{"compound": "Bi5O4S2Cl3", "space_group": "I4mm", "method": "r2SCAN+rVV10", "remark": "or more", "effective electron mass m_n* in the direction of largest mass [m_e]": 50, "maximum eigenvalue of the hole effective-mass tensor [m_e]": 50}